DFT results

A sheet of In4Se3S (C2/m) (2 layers) was studied in r2SCAN+D3(BJ), where its cleavage energy Ecl equals 0.26 J m-2.